We ran HSE06 on BNaO3Ra in C2/m and found that its calculated smallest valence-to-conduction band separation at the same k-point is 5.24 eV, its calculated Eg (with SOC) is 5.23 eV and its calculated minimum vertical band gap in the presence of SOC is 5.25 eV. When Sr3Ni4Sn4 in Immm is calculated with r2SCAN, the free-carrier plasma frequency is 3.45 eV, the root mean square (RMS) electron velocity on the Fermi surface is 4.07 ×10⁵ m/s, the ρ·λ is 17.9 ×10⁻¹⁶ Ω m², the minimum unscreened plasma frequency is 2.15 eV, the largest principal value of ωp is 4.25 eV and the electrical resistivity times electron mean free path (ρ·λ) for transport along the best axis is 12.4 ×10⁻¹⁶ Ω m². When Ti2AlC (0001) (P63/mmc) on a K2PtS2 (011) (Immm) substrate is calculated with r2SCAN+rVV10 (remark: this method failed a lab check: work of separation), the separation work is 2.22 J/m². When titanium tin fluoride (TiSnF6) in P2/c is calculated with r2SCAN+rVV10 shifted to the HSE06 gap, the threshold energy for direct absorption of 1 per micrometer is 4.42 eV, the calculated excess of the optical onset over the energy gap is 0.10 eV, the threshold energy for direct absorption of 10 per micrometer is 4.60 eV, the α_direct at λ = 589 nm is 0.00 per μm and the ideal solar cell efficiency η (thickness L = 0.5 μm, direct absorption) is 0.0 %. When wurtzite magnesium telluride (+3% shear deformation between [11-20] and [0001]) is calculated with M06-HF, the calculated Eg (direct) is 7.455 eV. In the lab, unstrained MgTe (β, wurtzite, P63mc) shows a band gap of 3.49 eV (direct). We ran HSE06 on Se on Cd's site in Cd4ZnSe5 in R3m (site 3a at 0 0 0.4) (remark: further charges may be stable) and found that its (+2/+1) defect level above the top of the valence band is 0.16 eV, its (+2/+1) defect level below the bottom of the conduction band is 1.41 eV, its (+1/0) defect level above the top of the valence band is 0.43 eV, its (+1/0) defect level below the bottom of the conduction band is 1.13 eV, its (0/−2) defect level above the top of the valence band is 1.49 eV and its (0/−2) defect level below the bottom of the conduction band is 0.07 eV. When C18H16Cl2N4Pd in P-1 (1 GPa) is calculated with HSE06+D3, the maximum first-shell Cl–neighbour separation r_max is 2.293 angstrom and the relative change in volume ΔV/V0 is -6.598 %. We ran r2SCAN+rVV10 on cesium plutonium hafnium telluride (Cs3Pu2HfTe6) in C2/m and found that its ΔHf is -1.34 eV/atom.